DFT results

compound  symmetry  system  theory  remark  formation energy with Fermi level in mid gap [eV]
MoO₃ (molybdic oxide)  P6₃/m  Li interstitial defect, assuming phase equilibrium with the bulk decomposition products  r2SCAN with HSE06 band edges  further charges may be stable  -0.09
MgB₂C₂  Cmce  P on the C site, 8f (0, 0.08, 0.77), growth conditions giving the lowest defect formation energy  r2SCAN with HSE06 band edges  -  2.31
wurtz-stannite Cu₂CdSiS₄  -  Ni on the Cu site, growth conditions most conducive to defect formation  r2SCAN with HSE06 band edges  -  0.56
LuGG garnet  -  N on the O site, growth conditions most conducive to defect formation  r2SCAN with HSE06 band edges  -  2.60
Ge₂SeS  P2₁/m  F on the S site, growth conditions most conducive to defect formation  r2SCAN+rVV10 with HSE06 band edges  further charges may be stable  1.34
double perovskite Sr₂YSbO₆  -  N on the O site, 4e site, x = 0.27, y = 0.7, z = 0.04, in the growth limit that most favours the defect  r2SCAN with HSE06 band edges  -  2.74
galena (PbS)  Fm-3m  Fe on Pb's site, in the growth that favours it most  r2SCAN+rVV10 with HSE06 band edges  -  1.14
BaAgSeF  P4/nmm  Se-on-F antisite, growth conditions most conducive to defect formation  r2SCAN with HSE06 band edges  further charges may be stable  2.20
beta-trisilicon tetranitride  -  Si-on-N antisite, defect on 2c at 1/3, 2/3, 0.25, in the growth limit where it forms most readily  r2SCAN with HSE06 band edges  further charges may be stable  5.09
ullmannite-type IrSbSe  P2₁3  I on the Se site, growth conditions most conducive to defect formation  r2SCAN with HSE06 band edges  further charges may be stable  1.76
BiRuSe  P21/c  F on Se's site, in the growth that favours it most  r2SCAN with HSE06 band edges  -  2.62
CdZn₃Se₄  Amm2  F on the Se site, 2b (0.5 0 0.86), allowed μi giving the lowest defect E_form  r2SCAN+rVV10 with HSE06 band edges  -  0.67
zinc-blende indium(III) antimonide  F4̄3m  Sn on the Sb site, growth conditions most conducive to defect formation  r2SCAN+rVV10 with HSE06 band edges  -  0.46
RhTe₆I₃  R3̄c  Rh monovacancy, assuming phase equilibrium with the bulk decomposition products  r2SCAN+rVV10 with HSE06 band edges  further charges may be stable  1.39
Tl3SbS3  R3m  As on S's site, in the growth that favours it most  r2SCAN+rVV10 with HSE06 band edges  further charges may be stable  0.94
Ga3AlO6  P-1  Ce on Ga's site, site 2i at 0.08 0.32 0.19, in the growth that favours it most  r2SCAN with HSE06 band edges  -  1.25